According to DFT-HSE06, ZrFePd$_{2}$ (I4/mmm) (remark: without LO-TO splitting) has a top optical phonon of 229 cm⁻¹.
According to r²SCAN+rVV10, a-Te$_{0.85}$Sn$_{0.08}$S$_{0.07}$ (remark: a learned potential made the glass; this method failed its lab check; its conductivities tend to be low) has a Allen-Feldman thermal conductivity (100 K) of 0.140 W/(m K), a Allen-Feldman thermal conductivity (150 K) of 0.144 W/(m K), a Allen-Feldman thermal conductivity (200 K) of 0.146 W/(m K), a Allen-Feldman thermal conductivity (250 K) of 0.147 W/(m K), a Allen-Feldman thermal conductivity (400 K) of 0.148 W/(m K) and a Allen-Feldman thermal conductivity (500 K) of 0.148 W/(m K).
At the DFT-HSE06 level, a Ge$_{La}$-H$_{i}$ pair in A-type lanthanum(III) oxide (remark: shallow levels aren't counted) shows a highest stable charge of 2 e.
According to r²SCAN+D3(BJ), C$_{10}$H$_{12}$O$_{8}$ (P-1) (at 4.5 GPa) has a calculated band gap of 3.20 eV.